Computed values

| formula | space group | case | functional | remark | result |
|---|---|---|---|---|---|
| hexagonal La2O3 | P-3m1 | Si on La's site next to a vacancy of La | HSE | Si_La–v_La can rearrange into a lower defect | binding energy (positive if they attract) (Si_La(+1) + v_La(-3) → Si_La–v_La(-2)) 0.71 eV |
| monoclinic HfO2 | P21/c | Al on Hf's site next to Ta on Hf's site | PBE0 | the host may rearrange around Al_Hf–Ta_Hf(+2); the host may rearrange around Al_Hf(+1) | binding energy (positive if they attract) (Al_Hf(+1) + Ta_Hf(+1) → Al_Hf–Ta_Hf(+2)) -0.07 eV |
| α-alumina | - | complex of carbon incorporated on the aluminum sublattice and carbon incorporated on the aluminum sublattice (CAl–CAl) | PBE0 | C_Al–C_Al(-4) may not be converged; the host may rearrange around C_Al(-3) | binding energy (positive if they attract) (C_Al(-3) + C_Al(-1) → C_Al–C_Al(-4)) 4.71 eV |
| α-quartz silica | No. 154 | complex of carbon incorporated on the oxygen sublattice and gallium incorporated on the silicon sublattice (CO–GaSi) | r²SCAN | C_O–Ga_Si(-3) may not be converged; C_O–Ga_Si can rearrange into a lower defect | binding energy (positive if they attract) (C_O(-2) + Ga_Si(-1) → C_O–Ga_Si(-3)) -1.38 eV |
| InGaZnO4 | P2/m | N on O's site next to interstitial H, an ordered alloy | HSE | N_O–H_i(+5) may not be converged; N_O(+4) may not be converged | binding energy (positive if they attract) (N_O(+4) + H_i(+1) → N_O–H_i(+5)) -1.47 eV |
| monoclinic zirconia | No. 14 | complex of silicon incorporated on the zirconium sublattice and fluorine at an interstitial site (Si_Zr–Fᵢ) | HSE | some electrons of Si_Zr–F_i(-3) may be the host's own; Si_Zr–F_i can rearrange into a lower defect; some electrons of Si_Zr(-2) may be the host's own; F_i can rearrange into a lower defect | binding energy (positive if they attract) (Fermi level at the conduction band's bottom) 0.10 eV |
| 4H-SiC | P63mc | Si on C's site next to a vacancy of C | r²SCAN | Si_C–v_C(-2) can rearrange into a lower defect; Si_C–v_C can rearrange into a lower defect | binding energy (positive if they attract) (Si_C(0) + v_C(-2) → Si_C–v_C(-2)) 1.12 eV |